| formula | space group | functional | remark | total magnetic moment [μB per formula unit] |
|---|---|---|---|---|
| Cu3Au-type Ni3Mn | - | TM | - | 5.15 |
| Zr3Mg4Y | Im-3m | r2SCAN meta-GGA | the magnetic order is undecided | 0.06 |
| PtLu | Pm-3m | r2SCAN meta-GGA | - | 0.00 |
| UFeAs | C2/m | r2SCAN meta-GGA | - | 0.00 |
| PNCl2 | Pnma | r²SCAN+D4 | - | 0.00 |
| Hf3BN | P21/m | DFT (PBEsol) | - | 0.00 |
| ScMo3O8H | P63mc | r²SCAN+U | - | 0.00 |
| FeNi | I41/amd | HSE06 hybrid DFT | - | 3.98 |
| AuK5O2I2 | Pbam | r²SCAN+rVV10 | - | 0.00 |
| Ru2VSi | P42/mmc | optB88-vdW | - | 0.45 |
| Zn2Ge3O8 | P4332 | r2SCAN meta-GGA | - | 0.00 |
| Li6Cs2SeS3 | Cm | r²SCAN+rVV10 | - | 0.00 |